First-principles data

Cs$_2$ZnHfS$_4$ (space group Fddd) by DFT (r2SCAN) => net magnetic moment 0.00 μB per formula unit
LaYFe$_4$ (space group F-43m) by DFT (r2SCAN) => total spin moment 8.04 μB/formula unit
CuAu-ordered Ga$_2$SbAs by r²SCAN+rVV10 => net moment 0.00 μB/formula unit
Ca$_2$CuFeO$_3$Se (space group P4/nmm) by DFT (r2SCAN) (remark: other calculations of this phase find no net moment) => net magnetic moment 4.69 μB/formula unit
MgIn2Se4 (space group P21/m) by r²SCAN+rVV10 => total spin moment 0.00 μB per formula unit
ZrMn$_6$Ge$_6$ (space group P6/mmm) by DFT (r2SCAN) => net moment 0.00 μB per formula unit
CuAgIrBr$_6$ (space group R3) by r²SCAN+D3(BJ)-ATM (remark: another spin order may be lower) => magnetic moment 1.00 μB/formula unit
CoFe4O8 (space group R3m) by r²SCAN+U => total magnetic moment 5.00 μB/formula unit
LaCu$_5$P$_3$ (space group Cmcm) by DFT (r2SCAN) => magnetic moment 0.00 μB/formula unit
Li5NCl2 (space group R-3m) by DFT (r2SCAN) => net moment 0.00 μB/formula unit
BaZnGe (space group P6$_3$/mmc) by DFT (r2SCAN) => net magnetic moment 0.00 μB per formula unit
MnMo$_7$ (space group P4/mmm) by TASK (remark: doubtful; another spin order may be lower) => magnetic moment 2.32 μB/formula unit
CoZrTa$_2$O$_8$ (space group P2) by PBE+U (remark: another spin order may be lower) => magnetic moment 3.0 μB/formula unit
Ba2AgRuO6 (space group Pmmn) by DFT (r2SCAN) => magnetic moment 0.00 μB per formula unit
Mg$_2$HgS$_3$ (space group Cmc2$_1$) by r²SCAN+rVV10 => total magnetic moment 0.00 μB per formula unit
CsLiWO$_4$ (lithium cesium tungstate) (space group Cm) by DFT (r2SCAN) => net moment per formula unit 0.00 μB
InGeTe (space group R-3m) by r²SCAN+rVV10 => net moment 0.00 μB/formula unit
LaY2Mg6 (space group P6/mmm) by DFT (r2SCAN) => net moment 0.00 μB per formula unit
Tm$_4$Ni$_2$C$_5$ (space group Pmm2) by DFT (r2SCAN) (remark: 4f moments left out) => net moment 0.00 μB/formula unit
TiBr3 (space group Fddd) by rev-vdW-DF2 (remark: the magnetic order is undecided) => total magnetic moment 1.0 μB per formula unit
GaNb$_3$O$_6$ (space group P6$_3$/mcm) by DFT (r2SCAN) => net moment 0.00 μB per formula unit
V$_2$CrGa (space group P4$_2$/mmc) by DFT (r2SCAN) => total spin moment per formula unit 0.00 μB
Ti$_{11}$Fe$_4$Zn$_9$ (space group Cmmm) by DFT (r2SCAN) => magnetic moment 4.41 μB per formula unit
Nb6MoCo5 (space group Immm) by DFT (r2SCAN) (remark: another spin order may be lower) => net moment per formula unit 8.86 μB